Simulation summary

We ran r2SCAN+rVV10 on CoSi₂(110) on a Sb₂S₃(101) substrate (remark: this method failed a lab check: work of separation) and found that its ideal work of separation is 1.42 J/m2.
We ran r2SCAN+rVV10 on Bi(01-12) on a Li₂PdO₂(011) substrate (remark: this method failed a lab check: work of separation) and found that its ideal work of separation is 0.51 J/m2.
When V₂O₅(001) on a Xe(100) substrate is calculated with r2SCAN+rVV10, the ideal work of separation is 0.10 J/m2, the shortest distance across the interface is 3.35 Å and the interface dipole is 0.07 eV.
We ran r2SCAN+rVV10 on Ti₂Se(100) on a La₂Hf₂O₇(110) substrate (remark: this method failed a lab check: work of separation) and found that its ideal work of separation is 1.33 J/m2.
We ran r2SCAN+rVV10 on R32 Ni3S2(01-12) on I-42d CuAlS2(101) (remark: this method failed a lab check: work of separation) and found that its ideal work of separation is 0.767 J/m2.
We ran r2SCAN+rVV10 on Hf(0001) on Sc2O3(110) (bixbyite structure) (remark: this method failed a lab check: a work of adhesion's change between two substrates) and found that its ideal work of separation is 1.86 J/m2, its min(W_sep, 2γ_metal) is 1.86 J/m2 and its Young's contact angle is 98.1 deg.
When Mo₂B(101) on an AlGaN₂(100) [wurtzite (11-20)] substrate is calculated with r2SCAN+rVV10 (remark: this method failed a lab check: work of separation), the ideal work of separation is 2.77 J/m2.
We ran r2SCAN+rVV10 on Fd-3m Si(100) on P21/c Bi2O3(10-1) and found that its ideal work of separation is 1.39 J/m2, its shortest distance across the interface is 1.64 Å and its interface dipole is 1.63 eV.
When Th₂N₂Te(101) on an AlAs(110) substrate is calculated with r2SCAN+rVV10, the ideal work of separation is 0.64 J/m2, the shortest distance across the interface is 1.81 Å and the interface dipole is -1.38 eV.
We ran r2SCAN+rVV10 on AlSb(110) on a La₂Zr₂O₇(110) substrate and found that its ideal work of separation is 0.82 J/m2, its shortest distance across the interface is 1.76 Å and its interface dipole is 1.60 eV.
We ran r2SCAN+rVV10 on Fm-3m Na2O(111) on Pnma SrGd2O4(100), fit 2 and found that its ideal work of separation is 0.979 J/m2, its shortest distance across the interface is 2.17 Å and its interface dipole is -0.938 eV.
We ran r2SCAN+rVV10 on MgAg(100) on a CaS(100) substrate (remark: this method failed a lab check: work of separation) and found that its ideal work of separation is 0.736 J/m2.
We ran r2SCAN+rVV10 on R-3m SrSn2As2(0001) on P63mc AlN(11-20) (remark: this method failed a lab check: work of separation) and found that its ideal work of separation is 0.651 J/m2.
We ran r2SCAN+rVV10 on ZrGe₂(010) on a HfGe₂(010) substrate, fit 2 and found that its ideal work of separation is 3.64 J/m2, its shortest distance across the interface is 2.86 Å and its junction contact potential is 1.46 eV.
We ran r2SCAN+rVV10 on Zn(0001) on an Au(111) substrate and found that its ideal work of separation is 1.87 J/m2, its shortest distance across the interface is 2.66 Å and its junction contact potential is -1.05 eV.
When SmRh(111) on a hexagonal Co(0001) substrate is calculated with r2SCAN+rVV10, the ideal work of separation is 3.36 J/m2, the shortest distance across the interface is 2.53 Å and the junction contact potential is -1.27 eV.
We ran r2SCAN+rVV10 on RuAl₂(101) on an AlGaN₂(100) [wurtzite (11-20)] substrate and found that its ideal work of separation is 2.49 J/m2, its shortest distance across the interface is 1.86 Å and its interface dipole is 0.03 eV.
When Fe(110) on a Hf₅Te₄(110) substrate is calculated with r2SCAN+rVV10, the ideal work of separation is 2.26 J/m2, the shortest distance across the interface is 2.52 Å and the junction contact potential is 1.57 eV.
When Sb(0001) bonded to V₂C(110) is calculated with r2SCAN+rVV10, the ideal work of separation is 2.57 J/m2, the min(W_sep, 2γ_metal) is 0.601 J/m2, the Young's contact angle is 0 deg and the film–substrate separation is 1.29 Å.
When Fm-3m Al(111) on R-3m BaTiF6(11-20) is calculated with r2SCAN+rVV10 (remark: this method failed a lab check: work of separation), the ideal work of separation is 0.417 J/m2.
We ran r2SCAN+rVV10 on AgBr(100) on a BaSnO₃(100) substrate, fit 2 and found that its ideal work of separation is 0.909 J/m2, its shortest distance across the interface is 2.63 Å and its interface dipole is 1.19 eV.
When cubic GeTe(100) on an AgCl(100) substrate is calculated with r2SCAN+rVV10, the ideal work of separation is 0.52 J/m2, the shortest distance across the interface is 2.77 Å and the interface dipole is -0.73 eV.
We ran r2SCAN+rVV10 on PbS(100) on a NaI(100) substrate and found that its ideal work of separation is 0.28 J/m2, its shortest distance across the interface is 3.03 Å and its interface dipole is 0.07 eV.
We ran r2SCAN+rVV10 on La₂O₂S(01-11) on a Si(110) substrate, fit 2 and found that its ideal work of separation is 1.50 J/m2, its shortest distance across the interface is 1.69 Å and its interface dipole is -1.95 eV.